Task: estimate the r²SCAN result for CaHoCuSe3 (space group Cmcm).
Answer: energy offset between the first and second valence bands 0.00 eV

Task: estimate the r²SCAN result for tetragonal AgCd$_2$GaO$_4$ (space group #121).
Answer: D$_{calc}$ 6.53 g/cm3, energy relative to the most stable decomposition products 80 meV/atom and E$_{coh}$ 3.66 eV atom⁻¹